Task: estimate the r2SCAN+SOC result for a palladium dopant on a platinum site in A15 Mo$_3$Pt (space group Pm$\bar{3}$n) (1 of 8 replaced).
Answer: density of states within about 0.4 eV of the Fermi level 0.962 states/eV per atom

Q: What does HSEsol give for a calcium dopant on a magnesium site in MgIr$_2$In (space group Fm$\bar{3}$m) (1 of 8 replaced)?
A: The density of states within about 0.4 eV of the Fermi level is 0.244 states/eV per atom.

Q: What does r2SCAN-L give for Ti8CoRhAl6 (space group P1)?
A: The density of states within about 0.4 eV of the Fermi level is 0.870 states/eV per atom.

Task: estimate the optPBE-vdW result for AuZn$_2$ (space group Fm$\bar{3}$m).
Answer: density of states within about 0.4 eV of the Fermi level 0.368 states/eV per atom

Task: estimate the vdW-DF-cx result for Ca substituting for Ti in Ti2AlC MAX phase (space group P63/mmc) (1 in 16).
Answer: density of states within about 0.4 eV of the Fermi level 0.494 states/eV per atom

Task: estimate the HSE06 result for Ti$_2$TaFe (space group P4/mmm).
Answer: density of states within about 0.4 eV of the Fermi level 0.567 states/eV per atom

Task: estimate the r²SCAN result for Nb$_8$Co$_4$SnSb$_3$ (space group Cm) (-2.4% (100) biaxial strain).
Answer: density of states within about 0.4 eV of the Fermi level 0.826 states/eV per atom, energy relative to the unstrained cell 18.93 meV/atom and mean in-plane stress, positive in tension -3.367 GPa

Task: estimate the PBEsol result for an aluminum dopant on a niobium site in NbAu$_2$ (space group P6/mmm) (1 of 9 replaced).
Answer: density of states within about 0.4 eV of the Fermi level 0.430 states/eV per atom